- Au Σ5(310) with Hf and O: PBE interfacial energy of the grain boundary -1.85 J/m2, interface separation work (W_sep) 1.27 J/m2, segregation energy of the least strongly bound solute atom -3.06 eV, grain boundary excess volume per unit area 1.52 Å